HfBr4 (space group P2/c); HSE06; calculated bandgap energy: 4.15 eV
tetragonal MoTi2Mg (space group P4/mmm); r2SCAN; CIE 1976 lightness: 78; a*: -1; b* value: 2; chroma C*: 3
monoclinic AgCaTe2 (space group C2/m); r2SCAN; calculated lowest direct bandgap: 1.21 eV
monoclinic Ir2RhCo (space group C2/m); r2SCAN; elastic stiffness C11: 576 GPa; elastic stiffness C12: 135 GPa; elastic stiffness C13: 173 GPa; elastic stiffness C22: 600 GPa; elastic stiffness C23: 188 GPa; elastic stiffness C33: 535 GPa
Ag2ZnSnTeS3 (space group Cm), holes; HSE06 + spin-orbit coupling; thermoelectric power at 600 K and a carrier density of 1e+18 cm⁻³: 692 μV/K; thermoelectric power at 600 K and a carrier density of 1e+19 cm⁻³: 494 μV/K; thermoelectric power at 600 K and a carrier density of 1e+20 cm⁻³: 298 μV/K; thermoelectric power at 600 K and a carrier density of 1e+21 cm⁻³: 113 μV/K
monoclinic UK3I2Cl6 (space group C2/m); r2SCAN+U; enthalpy of formation: -1.86 eV/atom
orthorhombic GaHf (space group Pbcm), (120) slab; r2SCAN; workfunction: 4.52 eV
tetragonal CoMo2Nb3 (space group P4/mmm); HSE06; near-Fermi-level density of states (DOS, window half-width ≈ 0.4 eV): 0.570 states/eV per atom
monoclinic Ca2Si5N8 (space group Cc); r2SCAN; dominant Raman mode frequency: 154 1/cm; area fraction of the most intense Raman line in per cent: 9; absolute Raman scattering efficiency of the strongest line: 14 ×10⁻⁹ per cm per sr; total Raman scattering efficiency: 150 ×10⁻⁹ per cm per sr; mean ε_∞: 4.06
orthorhombic Ga2Te3 (space group Imm2); r2SCAN+rVV10; m*_h,a: 0.25 mₑ; hole effective mass along [001]: 1.2 mₑ; b-axis hole mass m_h,b: 3.9 mₑ [experiment: Ga2Te3 (α, cubic, F-43m): hole mass 0.23 m_e]
Ba6Bi2SbP (space group P21/c); r2SCAN+rVV10 shifted to the HSE06 gap; calculated onset energy in excess of the band gap E_g: 0.14 eV; photon energy at which the direct absorption coefficient reaches 10 μm⁻¹: 1.84 eV; coefficient of direct absorption for 589 nm light: 25 per μm; ideal PCE at 0.5 μm absorber thickness (direct transitions only): 28.7 %
Fr2NaGdBr6 (space group Fm-3m); r2SCAN+rVV10; site-resolved magnetic moment (Gd): 6.96 μB